PET-OMat-S (machine-learned potential) gives Nb2PtSi2 (space group Immm) a conventional cell volume (10 atoms) of 156.1 Å³.
r²SCAN gives Tl2U3O20I4 (space group P-1) a cell volume (Z = 1) of 499.1 Å³.
PBEsol predicts that WP (tungsten phosphide) (space group P63/mmc) has a volume of the conventional unit cell of 69.78 Å³ and a number of atoms in the cell of 4.
HSE06 predicts that Pt2AuCu5 intermetallic (space group I4/mmm) has a unit cell volume of 217.0 Å³, a number of formula units Z of 2 and a volume per atom of 13.56 Å³.
r²SCAN predicts that Ir2Ga2LaSr3As2O6 (space group P4mm) has a volume of the unit cell of 247.5 Å³ and a number of formula units Z of 1.
r²SCAN predicts that Rb4HgP2 (rubidium mercury phosphide) (space group R-3m) has a unit-cell volume (hexagonal axes) of 844.1 Å³ and a number of atoms in the cell of 21.
PBEsol gives SrSbNO2 (space group Ima2) a conventional cell volume (20 atoms) of 263.2 Å³.
r2SCAN+rVV10 gives Na2InSn intermetallic (space group P-6m2) a unit cell volume (8 atoms) of 239.5 Å³ and a volume per atom of 29.94 Å³.
r2SCANh gives Sn4As3 (tin arsenide) (space group R-3m) a unit-cell volume (hexagonal axes) of 537.2 Å³ and a number of atoms in the cell of 21.
r²SCAN predicts that LaNdThAl6 (space group P-3m1) has a unit cell volume (Z = 2) of 393.5 Å³.
r²SCAN gives SrBi2O6 (strontium bismuth oxide) (space group P-31m) a conventional cell volume of 144.3 Å³ and a number of atoms in the cell of 9.
r²SCAN gives HfMnGa intermetallic (space group I4mm) a volume of the unit cell of 91.76 Å³ and a number of formula units Z of 2.